{"compound": "Fr2RbYbCl6", "space_group": "Fm-3m", "method": "r²SCAN+rVV10", "formation energy [eV/atom]": -2.39}
{"compound": "ReRh2", "space_group": "Immm", "method": "HSE06", "formation energy [eV/atom]": -0.19}
{"compound": "Cu2In2TeS3", "space_group": "C2", "method": "HSE06", "formation energy [eV/atom]": -0.56}
{"compound": "YInS3", "space_group": "P21/m", "method": "HSEsol", "formation energy [eV/atom]": -1.48}
{"compound": "Y5IrGe2", "space_group": "Pnma", "method": "r2SCAN", "formation energy [eV/atom]": -0.89}
{"compound": "K3Ba2PaSe6", "space_group": "C2/m", "method": "r²SCAN+rVV10", "formation energy [eV/atom]": -1.89}
{"compound": "TaNb14Pd", "space_group": "Cmmm", "method": "r2SCAN", "formation energy [eV/atom]": -0.04}
{"compound": "PtS", "space_group": "P63mc", "experiment": "PtS (cooperite, P42/mmc): formation enthalpy -81.6 kJ/mol, or -0.423 eV/atom", "method": "PET-OMat-S (machine-learned potential)", "formation energy [eV/atom]": 0.00}
{"compound": "ZrSb(PO4)3", "space_group": "R3c", "method": "r2SCAN", "formation energy [eV/atom]": -2.48}
{"compound": "FePtAl2", "space_group": "P4/mmm", "method": "HSE06", "formation energy [eV/atom]": -0.58}
{"compound": "BaSr(CO3)2", "space_group": "C2/c", "method": "r2SCAN", "formation energy [eV/atom]": -2.44}
{"compound": "Sr3Ca3Pt3AgAu2", "space_group": "C2", "method": "optPBE-vdW", "formation energy [eV/atom]": -0.84}
{"compound": "IrCu4Zn4", "space_group": "I4/mmm", "method": "r2SCAN", "formation energy [eV/atom]": -0.11}
{"compound": "Sc4PtCo2Ga", "space_group": "R-3m", "method": "TM", "remark": "doubtful: it includes the strain energy of another functional's geometry", "formation energy [eV/atom]": -0.62}
{"compound": "YFeCo4", "space_group": "F-43m", "method": "revTPSS", "formation energy [eV/atom]": 0.00}
{"compound": "Ca5Au2Bi", "space_group": "I4/mcm", "method": "r2SCAN", "formation energy [eV/atom]": -0.80}
{"compound": "AgGa5Al2", "space_group": "P1", "method": "r2SCAN", "formation energy [eV/atom]": 0.09}
{"compound": "Al2CF2", "space_group": "R-3m", "method": "r²SCAN+D3(BJ)", "formation energy [eV/atom]": -1.93}
{"compound": "ZnGa7", "space_group": "Fm-3m", "method": "r2SCAN", "formation energy [eV/atom]": 0.14}
{"compound": "Ta3VIr2", "space_group": "Fmm2", "method": "HSE06", "formation energy [eV/atom]": -0.44}
{"compound": "Mn3SnGe2", "space_group": "P6/mmm", "method": "HSE06", "remark": "doubtful: it includes the strain energy of another functional's geometry", "formation energy [eV/atom]": 0.22}
{"compound": "CuFeTeO6", "space_group": "P42nm", "method": "r²SCAN+U", "formation energy [eV/atom]": -1.15}
{"compound": "Zn5Ga6Al", "space_group": "C2/m", "method": "r2SCAN", "formation energy [eV/atom]": 0.09}
{"compound": "Pt5Cu", "space_group": "P-62m", "method": "PBEsol", "formation energy [eV/atom]": 0.01}